According to DFT-HSE06, interstitial Pt in amorphous La2O3 (mean over sites) (remark: this method failed its lab check; a learned potential made the glass) has a transition level above valence band (+2/0) of 2.17 eV and a transition level below conduction band (+2/0) of 2.59 eV.
According to DFT-HSE06, glassy (SiO2)0.667(Ta2O5)0.26(Sc2O3)0.073 (remark: a learned potential made the glass) has a computed gap with tail states of 5.175 eV.
At the DFT-r2SCAN level, Hf2Mo in No. 139 shows a sizes of spin moments (with spin-orbit coupling, Hf) of 0.15 μB and a net spin moment (with spin-orbit coupling) of 0.55 μB per formula unit.
At the DFT-r2SCAN level, Ga2Ge2Sr3 in No. 12 shows an interband ε2 (3 eV) of 13 and an interband ε2 (5 eV) of 6.8.